Calculated properties

## CuScGe in P6̄2m
r2SCAN results
mean interband ε2 from 800 to 2500 nm: 24